Computed values

Within r2SCAN+rVV10 with HSE06 band edges, Si on As's site in Sr3SnAs4 (Pnma) (site 8d at 0.13 0.53 0.96) is found to have an emission linewidth at 300 K for electron capture by the 0 charge state of 0.26 eV.